Q: What does r²SCAN give for C40 MoSi2?
A: The direction-averaged coefficient of linear thermal expansion (CLTE) at 300 K is 7.2 10⁻⁶/K, the mean α_L (300–1000 K) is 8.1 10⁻⁶/K, the direction-averaged linear thermal expansivity at 300 K from a full quasi-harmonic calculation is 7.4 10⁻⁶/K, the average Gruneisen parameter at 300 K is 1.78, the thermal pressure coefficient at 300 K is 4.7 MPa/K and the ΔV_ZP/V_static is 0.52 % of volume.
In the lab, MoSi2 (I4/mmm) shows a linear thermal expansion coefficient of 8.5 10⁻⁶/K (ceramic, typical value).

Q: What does r²SCAN give for CuAu-ordered Ga2AsP (P-4m2, #115)?
A: The direction-averaged coefficient of linear thermal expansion (CLTE) at 300 K is 5.9 10⁻⁶/K, the mean α_L (300–1000 K) is 6.6 10⁻⁶/K, the direction-averaged linear thermal expansivity at 300 K from a full quasi-harmonic calculation is 6.0 10⁻⁶/K, the average Gruneisen parameter at 300 K is 0.80, the thermal pressure coefficient at 300 K is 1.4 MPa/K and the ΔV_ZP/V_static is 0.42 % of volume.
As measured, GaP0.5As0.5 (alloy, F-43m) has a linear thermal expansion coefficient of 5.91 10⁻⁶/K (lattice constant measurements).

Task: estimate the r2SCAN+rVV10 result for the indium aluminum antimonide InAlSb2 (I-42d, #122).
Answer: direction-averaged coefficient of linear thermal expansion (CLTE) at 300 K 5.0 10⁻⁶/K, mean α_L (300–1000 K) 5.4 10⁻⁶/K, direction-averaged linear thermal expansivity at 300 K from a full quasi-harmonic calculation 5.1 10⁻⁶/K, average Gruneisen parameter at 300 K 0.62, thermal pressure coefficient at 300 K 0.76 MPa/K and ΔV_ZP/V_static 0.32 % of volume

Task: estimate the r²SCAN result for SC16 GaAs (Pa-3).
Answer: direction-averaged coefficient of linear thermal expansion (CLTE) at 300 K 8.7 10⁻⁶/K, mean α_L (300–1000 K) 9.2 10⁻⁶/K, direction-averaged linear thermal expansivity at 300 K from a full quasi-harmonic calculation 9.0 10⁻⁶/K, average Gruneisen parameter at 300 K 0.96, thermal pressure coefficient at 300 K 1.8 MPa/K and ΔV_ZP/V_static 0.40 % of volume
As measured, GaAs (F-43m) has a linear thermal expansion coefficient of 5.8 10⁻⁶/K (undoped) and a Grüneisen parameter of 0.75 (high-temperature value, thermal expansion).

Task: estimate the r2SCAN+rVV10 result for 1T-ZrS2 (P-3m1).
Answer: direction-averaged coefficient of linear thermal expansion (CLTE) at 300 K 13.3 10⁻⁶/K, direction-averaged linear thermal expansivity at 300 K from a full quasi-harmonic calculation 15.0 10⁻⁶/K, average Gruneisen parameter at 300 K 0.69, thermal pressure coefficient at 300 K 1.1 MPa/K, ΔV_ZP/V_static 0.49 % of volume and V(300 K) 23.16 Å^3/atom
Experimentally, it has a linear thermal expansion coefficient of 11.7 10⁻⁶/K (300 to 1273 K).